DFT results

pyrochlore Tm2Ru2O7 by r²SCAN shifted to the HSE06 gap (remark: 4f levels left out) → refractive index in the long-wavelength limit 2.56, ε_inf 6.55, index of refraction n for 589 nm light 2.84, lowest photon energy with direct absorption coefficient α_dir ≥ 1 μm⁻¹ 1.85 eV, calculated offset of the absorption onset above the band gap 0.29 eV, lowest photon energy with direct absorption coefficient α_dir ≥ 10 μm⁻¹ 2.05 eV
kurnakovite (MgB3O3(OH)5·5H2O) by r²SCAN+rVV10 shifted to the HSE06 gap → refractive index in the long-wavelength limit 1.51, ε_inf 2.28, index of refraction n for 589 nm light 1.52, Δn(λ → ∞) 0.029, double refraction for 589 nm light 0.030, reciprocal dispersive power 93; vs experiment: refractive index 1.508 (kurnakovite, at 589 nm), size of the birefringence 0.03 (kurnakovite, single crystal, at 589 nm)
CsK2Bi (Fm-3m) by r²SCAN+rVV10 shifted to the HSE06 gap → refractive index in the long-wavelength limit 2.76, ε_inf 7.61, index of refraction n for 589 nm light 3.40, lowest photon energy with direct absorption coefficient α_dir ≥ 1 μm⁻¹ 1.11 eV, calculated offset of the absorption onset above the band gap 0.04 eV, lowest photon energy with direct absorption coefficient α_dir ≥ 10 μm⁻¹ 1.80 eV
CrH2C4PO4 (Cmce) by r²SCAN+rVV10 shifted to the HSE06 gap → refractive index in the long-wavelength limit 2.02, ε_inf 4.08, index of refraction n for 589 nm light 2.12, Δn(λ → ∞) 0.140, double refraction for 589 nm light 0.206, reciprocal dispersive power 12
CsLaTeBr2 (Cmcm) by r²SCAN shifted to the HSE06 gap + SOC → refractive index in the long-wavelength limit 2.10, ε_inf 4.42, index of refraction n for 589 nm light 2.17, Δn(λ → ∞) 0.221, double refraction for 589 nm light 0.230, lowest photon energy with direct absorption coefficient α_dir ≥ 1 μm⁻¹ 1.62 eV
Fe3Al5O12 (C2/m) by r²SCAN+U shifted to the HSE06 gap → refractive index in the long-wavelength limit 1.89, ε_inf 3.57, index of refraction n for 589 nm light 1.94, Δn(λ → ∞) 0.021, double refraction for 589 nm light 0.026, reciprocal dispersive power 24
Lu2FeTiO6 (P-1) by r²SCAN+U shifted to the HSE06 gap → refractive index in the long-wavelength limit 2.18, ε_inf 4.75, index of refraction n for 589 nm light 2.27, Δn(λ → ∞) 0.047, double refraction for 589 nm light 0.092, lowest photon energy with direct absorption coefficient α_dir ≥ 1 μm⁻¹ 2.64 eV
K2MnAuBr6 (I4/m) by r²SCAN+U+rVV10 shifted to the HSE06 gap → refractive index in the long-wavelength limit 2.31, ε_inf 5.32, index of refraction n for 589 nm light 2.40, Δn(λ → ∞) 0.434, double refraction for 589 nm light 0.765, lowest photon energy with direct absorption coefficient α_dir ≥ 1 μm⁻¹ 1.11 eV
Ca2AgRuO6 (R3) by r²SCAN shifted to the HSE06 gap → refractive index in the long-wavelength limit 4.06, ε_inf 16.5, index of refraction n for 589 nm light 1.48, Δn(λ → ∞) 0.491, double refraction for 589 nm light 0.523, lowest photon energy with direct absorption coefficient α_dir ≥ 1 μm⁻¹ 1.11 eV
CsCeMnO3 (Cmcm) by r²SCAN+U shifted to the HSE06 gap → refractive index in the long-wavelength limit 1.86, ε_inf 3.45, index of refraction n for 589 nm light 1.90, Δn(λ → ∞) 0.113, double refraction for 589 nm light 0.127, lowest photon energy with direct absorption coefficient α_dir ≥ 1 μm⁻¹ 3.00 eV
Sr2AlSiP (P21/m) by r²SCAN+rVV10 shifted to the HSE06 gap → refractive index in the long-wavelength limit 3.35, ε_inf 11.2, index of refraction n for 589 nm light 3.39, Δn(λ → ∞) 0.585, double refraction for 589 nm light 0.783, lowest photon energy with direct absorption coefficient α_dir ≥ 1 μm⁻¹ 1.27 eV
Ra3P6O6N8 (P-3) by r²SCAN shifted to the HSE06 gap → refractive index in the long-wavelength limit 1.87, ε_inf 3.51, index of refraction n for 589 nm light 1.90, Δn(λ → ∞) 0.004, double refraction for 589 nm light 0.006, reciprocal dispersive power 55
Ru4O3F9 (P1) by r²SCAN shifted to the HSE06 gap → refractive index in the long-wavelength limit 3.03, ε_inf 9.17, index of refraction n for 589 nm light 3.30, Δn(λ → ∞) 1.211, double refraction for 589 nm light 0.732, lowest photon energy with direct absorption coefficient α_dir ≥ 1 μm⁻¹ 1.36 eV
TlNpH2Br8 (P-1) by r²SCAN+rVV10 shifted to the HSE06 gap → refractive index in the long-wavelength limit 2.07, ε_inf 4.26, index of refraction n for 589 nm light 2.34, Δn(λ → ∞) 0.132, double refraction for 589 nm light 0.220, lowest photon energy with direct absorption coefficient α_dir ≥ 1 μm⁻¹ 1.77 eV
PbZnCl4 (I4_1/amd) by r²SCAN+rVV10 shifted to the HSE06 gap → refractive index in the long-wavelength limit 1.91, ε_inf 3.63, index of refraction n for 589 nm light 1.96, Δn(λ → ∞) 0.015, double refraction for 589 nm light 0.011, reciprocal dispersive power 24
MgAl2SiN4 (I-42m) by r²SCAN shifted to the HSE06 gap → refractive index in the long-wavelength limit 2.01, ε_inf 4.03, index of refraction n for 589 nm light 2.04, Δn(λ → ∞) 0.028, double refraction for 589 nm light 0.032, reciprocal dispersive power 40
K3ICl2 (P-3m1) by r²SCAN+rVV10 shifted to the HSE06 gap → refractive index in the long-wavelength limit 1.63, ε_inf 2.65, index of refraction n for 589 nm light 1.65, Δn(λ → ∞) 0.007, double refraction for 589 nm light 0.007, reciprocal dispersive power 36
NiS6F2 (C2/m) by r²SCAN+rVV10 shifted to the HSE06 gap → refractive index in the long-wavelength limit 2.26, ε_inf 5.12, index of refraction n for 589 nm light 2.37, Δn(λ → ∞) 0.543, double refraction for 589 nm light 0.612, reciprocal dispersive power 14
Li2PbNpBr8 (P-1) by r²SCAN+rVV10 shifted to the HSE06 gap → refractive index in the long-wavelength limit 1.96, ε_inf 3.84, index of refraction n for 589 nm light 2.04, Δn(λ → ∞) 0.096, double refraction for 589 nm light 0.124, lowest photon energy with direct absorption coefficient α_dir ≥ 1 μm⁻¹ 2.53 eV
Al2TiCl8 (C2/c) by r²SCAN+U+rVV10 shifted to the HSE06 gap → refractive index in the long-wavelength limit 1.71, ε_inf 2.92, index of refraction n for 589 nm light 1.73, Δn(λ → ∞) 0.031, double refraction for 589 nm light 0.034, reciprocal dispersive power 43
ErW(CN)8·4H2O (P4/nmm) by r²SCAN+rVV10 shifted to the HSE06 gap → refractive index in the long-wavelength limit 1.70, ε_inf 2.90, index of refraction n for 589 nm light 1.24, Δn(λ → ∞) 0.009, double refraction for 589 nm light 0.699, lowest photon energy with direct absorption coefficient α_dir ≥ 1 μm⁻¹ 2.01 eV
C16H17NSi (P2_1/m) by r²SCAN+rVV10 shifted to the HSE06 gap → refractive index in the long-wavelength limit 1.85, ε_inf 3.43, index of refraction n for 589 nm light 1.93, Δn(λ → ∞) 0.500, double refraction for 589 nm light 0.613, reciprocal dispersive power 13
CaPdO3 (R-3) by r²SCAN shifted to the HSE06 gap → refractive index in the long-wavelength limit 2.40, ε_inf 5.78, index of refraction n for 589 nm light 2.57, Δn(λ → ∞) 0.200, double refraction for 589 nm light 0.242, reciprocal dispersive power 10
Tl2GeIBr3 (I4mm) by r²SCAN+rVV10 shifted to the HSE06 gap → refractive index in the long-wavelength limit 2.59, ε_inf 6.72, index of refraction n for 589 nm light 2.69, Δn(λ → ∞) 0.144, double refraction for 589 nm light 0.065, lowest photon energy with direct absorption coefficient α_dir ≥ 1 μm⁻¹ 1.46 eV
Rb3DySc2Te6 (C2/m) by r²SCAN+rVV10 shifted to the HSE06 gap → refractive index in the long-wavelength limit 2.55, ε_inf 6.50, index of refraction n for 589 nm light 2.94, Δn(λ → ∞) 0.199, double refraction for 589 nm light 0.426, lowest photon energy with direct absorption coefficient α_dir ≥ 1 μm⁻¹ 2.42 eV
Pb3UO6 (Pnma) by r²SCAN shifted to the HSE06 gap → refractive index in the long-wavelength limit 2.26, ε_inf 5.12, index of refraction n for 589 nm light 2.36, Δn(λ → ∞) 0.092, double refraction for 589 nm light 0.107, reciprocal dispersive power 18
Ba8Ti3Nb4O24 (P3m1) by r²SCAN shifted to the HSE06 gap → refractive index in the long-wavelength limit 2.15, ε_inf 4.62, index of refraction n for 589 nm light 2.21, Δn(λ → ∞) 0.041, double refraction for 589 nm light 0.044, reciprocal dispersive power 24
AgTeO2(NO3) (Pbcn) by r²SCAN shifted to the HSE06 gap → refractive index in the long-wavelength limit 2.00, ε_inf 4.00, index of refraction n for 589 nm light 2.06, Δn(λ → ∞) 0.033, double refraction for 589 nm light 0.033, reciprocal dispersive power 21
BaAu2SnSe3S (P1) by r²SCAN+rVV10 shifted to the HSE06 gap → refractive index in the long-wavelength limit 2.71, ε_inf 7.32, index of refraction n for 589 nm light 3.09, Δn(λ → ∞) 0.263, double refraction for 589 nm light 0.395, lowest photon energy with direct absorption coefficient α_dir ≥ 1 μm⁻¹ 2.23 eV
sodium niobium oxide (NaNbO3) (Pm-3m) by r²SCAN shifted to the HSE06 gap → refractive index in the long-wavelength limit 2.19, ε_inf 4.81, index of refraction n for 589 nm light 2.29, reciprocal dispersive power 16, lowest photon energy with direct absorption coefficient α_dir ≥ 1 μm⁻¹ 3.83 eV, calculated offset of the absorption onset above the band gap 0.85 eV
NaEuAlH6 (F-43m) by r²SCAN shifted to the HSE06 gap → refractive index in the long-wavelength limit 2.02, ε_inf 4.09, index of refraction n for 589 nm light 2.20, lowest photon energy with direct absorption coefficient α_dir ≥ 1 μm⁻¹ 2.31 eV, calculated offset of the absorption onset above the band gap 0.30 eV, lowest photon energy with direct absorption coefficient α_dir ≥ 10 μm⁻¹ 2.89 eV
strontium hydroxide chloride (Sr(OH)Cl) (P6_3mc) by r²SCAN shifted to the HSE06 gap → refractive index in the long-wavelength limit 1.63, ε_inf 2.66, index of refraction n for 589 nm light 1.65, Δn(λ → ∞) 0.007, double refraction for 589 nm light 0.009, reciprocal dispersive power 53